{"compound": "RbNa2TaSe4", "space_group": "I-42m", "system": "As substituting for Se, 1 in 16", "method": "r2SCAN", "net spin magnetisation per cell [Bohr magnetons]": 0.999, "largest atomic spin magnetic moment [Bohr magnetons]": 0.311}
{"compound": "Rb2CuBr4", "space_group": "P4/mmm", "method": "HSE06", "maximum absolute local magnetic moment on Cu (atomic-sphere integration) [Bohr magnetons]": 0.54}